Simulation summary

the Wannier-Mott model (on r2SCAN's masses and permittivity) run on Pb2CO3I2 (space group P2_1/c, monoclinic) finished: Wannier-Mott exciton binding energy = 0.127 eV, exciton radius in the hydrogenic Wannier-Mott model = 9.8 Å